First-principles data

When a Nd-for-Zn substitution in Zn₂SiO₄ phase II (growth conditions most conducive to defect formation) is calculated with r2SCAN with HSE06 band edges, the defect formation energy at mid-gap is 0.63 eV.

When TaMnGe (P-62m) is calculated with r²SCAN, the EFG Vzz (Ta) is -8.79 ×10²¹ V/m², the electric field gradient asymmetry η at the tantalum nucleus is 0.79, the modulus of the tantalum nuclear quadrupole coupling e²Qq/h is 674 MHz, the highest-frequency Ta NQR line is 135 MHz, the EFG Vzz (Mn) is 0.39 ×10²¹ V/m² and the electric field gradient asymmetry η at the manganese nucleus is 0.41.

We ran HSE06 on Sr on Zr's site next to interstitial F in monoclinic ZrO2 (P21/c) (remark: Sr_Zr–F_i can rearrange into a lower defect; F_i can rearrange into a lower defect) and found that its binding energy Eb for Fermi level in the middle of the gap (energy cost of separating the pair) is 0.35 eV and its binding energy Eb for Fermi level at the conduction band minimum (energy cost of separating the pair) is 0.35 eV.

We ran PET-OMat-S (machine-learned potential) on Pb3Sn2SeTe4 (R-3m) (+0.8% biaxial strain in the (11-20) plane) and found that its total energy per atom referenced to zero strain is 0.970 meV per atom and its mean in-plane stress (negative in compression) is 0.557 GPa.

We ran r2SCAN shifted to the HSE06 gap on Li₂AgZrF₈ (I4̄) and found that its calculated offset of the absorption onset above the band gap is 0.04 eV, its E_onset (direct absorption, α = 10/μm) is 2.72 eV, its α at 589 nm (direct transitions only) is 0.00 per μm and its theoretical maximum power conversion efficiency of a 0.5 μm thick solar cell from direct absorption is 6.6 %.

When ScIn₃S₆ (R3) is calculated with r2SCAN+rVV10, the largest eigenvalue of κ_lat (r2SCAN, phonon BTE, T = 300 K) is 3.36 W/mK.

We ran r²SCAN on the (210) surface of Li2InAl (F-43m) and found that its γ_surf is 0.82 J m-2.

We ran HSE06 on a disordered solid solution of Al₀.₇₅Pd₀.₂₅F₃ (R3̄c) and found that its calculated Eg is 2.37 eV.

We ran r2SCAN+rVV10 with HSE06 band edges on rhombohedral MoS₂(0001) deposited on Ca₄Sb₂O(001) and found that its band offset VBM(film) − VBM(substrate) is -0.98 eV and its band offset CBM(film) − CBM(substrate) is -0.94 eV.

When a (101̄0) slab of Mg₂Pd₃Sn (P3̄m1) (11.7 Å thick film) is calculated with HSE06, the electron work function is 3.63 eV.

When HfH₂(101) on a BeS(110) substrate is calculated with r2SCAN+rVV10, the shortest interfacial contact distance is 1.40 Å and the interfacial dipole energy is -0.706 eV.

We ran r²SCAN on orthorhombic Ni₂Ge and found that its electron-phonon interaction constant λel-ph is 0.33, its percentage of the electron-phonon coupling constant λ from the three lowest branches is 30 %, its superconducting transition temperature is 0.00 K, its Tc (anisotropic) is 0.00 K, its electronic specific heat coefficient γ including electron-phonon enhancement is 5.3 mJ/(K² mol of formula units) and its Fermi-level density of states g(EF) summed over spin is 0.57 per eV per atom.